Computed values

With DFT (r2SCAN), we obtain for cubic intermetallic LiSr2Mg (space group Pm-3m, No. 221) a magnetic moment of 0.00 μB per atom.
Calculations on tetragonal As3Hf2Si (space group P-4m2, No. 115) with DFT (r2SCAN) yield a magnetic moment of 0.00 μB per atom.
Calculations on tetragonal magnesium silver germanide (MgAgGe) (space group P4/nmm, No. 129) with DFT-PBE yield a magnetic moment of 0.00 μB per atom.
With r2SCAN+rVV10, we obtain for tetragonal zirconium antimonide (ZrSb2) (space group P4/nmm, No. 129) a magnetic moment of 0.00 μB per atom.
With DFT (r2SCAN), we obtain for monoclinic silver tin fluoride (AgSnF7) (space group Cm, No. 8) a magnetic moment of 0.00 μB per atom.
With DFT (r2SCAN), we obtain for orthorhombic C4HgN4PbS4 (space group I222, No. 23) a magnetic moment of 0.00 μB per atom.
Calculations on rhombohedral barium silver sulfide (BaAg4S3) (space group R-3m, No. 166) with r2SCAN+rVV10 yield a magnetic moment of 0.00 μB per atom.
Calculations on tetragonal intermetallic Ti3Cu (space group P4/mmm, No. 123) with DFT (r2SCAN) yield a magnetic moment of 0.00 μB per atom.
Calculations on rhombohedral nickel manganese oxide (Ni3MnO6) (space group R3, No. 146) with r2SCAN+U yield a magnetic moment of 0.10 μB per atom.
With DFT (r2SCAN), we obtain for rhombohedral iridium platinum boride (Ir5Pt4B) (space group R3m, No. 160) a magnetic moment of 0.00 μB per atom.
With r2SCAN+rVV10, we obtain for trigonal F6Ga2Si (space group P-3m1, No. 164) a magnetic moment of 0.00 μB per atom.
Calculations on rhombohedral intermetallic Pd2Sn3Bi (space group R3m, No. 160) with DFT (r2SCAN) yield a magnetic moment of 0.00 μB per atom.
With r2SCAN+rVV10, we obtain for orthorhombic thallium copper thorium telluride (TlCuThTe3) (space group Cmcm, No. 63) a magnetic moment of 0.00 μB per atom.
Calculations on orthorhombic potassium cobalt manganese oxide (K2CoMnO4) (space group C2221, No. 20) with DFT (r2SCAN) yield a magnetic moment of 0.00 μB per atom.
With DFT (r2SCAN), we obtain for PdCu4Al2 (space group R-3m) a magnetic moment of 0.00 μB per atom.
With HSE06+D3, we obtain for triclinic F6H3N (space group P1, No. 1) a magnetic moment of 0.00 μB per atom.
Calculations on LuS2 (space group P21/c) with DFT (r2SCAN) yield a magnetic moment of 0.00 μB per atom.
With DFT (r2SCAN), we obtain for orthorhombic cesium actinium zirconium oxide (CsAcZr2O6) (space group Pmma, No. 51) a magnetic moment of 0.00 μB per atom.
Calculations on dehydrated K-natrolite (Al2K2O10Si3) with DFT (r2SCAN) yield a magnetic moment of 0.00 μB per atom.
With r2SCAN+rVV10, we obtain for Rb2Tl8S5 (space group P1) a magnetic moment of 0.00 μB per atom.
Calculations on cubic iron platinum germanide (FePtGe) (space group F-43m, No. 216) with DFT (r2SCAN) yield a magnetic moment of 1.28 μB per atom.
With HSEsol, we obtain for rhombohedral lithium tin selenide (Li4Sn3Se5) (space group R-3m, No. 166) a magnetic moment of 0.00 μB per atom.
With hybrid DFT (HSE06), we obtain for tetragonal CaO4S (space group I-4, No. 82) a magnetic moment of 0.00 μB per atom.
Calculations on tetragonal thorium manganese copper germanide (ThMn2CuGe) (space group I4mm, No. 107) with DFT (r2SCAN) yield a magnetic moment of 0.00 μB per atom.
Calculations on Ca4Al6O13 (space group I-43m) with DFT (r2SCAN) yield a magnetic moment of 0.00 μB per atom.
With DFT-PBEsol, we obtain for TiGeTe (space group P4/nmm) a magnetic moment of 0.00 μB per atom.
With r2SCAN+U+rVV10, we obtain for tetragonal strontium manganese iron oxide (Sr2MnFeO4) (space group I-42m, No. 121) a magnetic moment of 0.00 μB per atom.
With DFT-PBE, we obtain for monoclinic sodium bismuth oxide (NaBiO2) (space group C2/c, No. 15) a magnetic moment of 0.00 μB per atom.
Calculations on tetragonal B3CaFeSi (space group I4/mmm, No. 139) with DFT (r2SCAN) yield a magnetic moment of 0.00 μB per atom.
Calculations on monoclinic AlAsO4 (space group P2/c, No. 13) with DFT-PBE yield a magnetic moment of 0.00 μB per atom.
Calculations on orthorhombic BeN2Si (space group Pna21, No. 33) with hybrid DFT (HSE06) yield a magnetic moment of 0.00 μB per atom.
Calculations on monoclinic BaO7S2 (space group C2, No. 5) with hybrid DFT (HSE06) yield a magnetic moment of 0.00 μB per atom.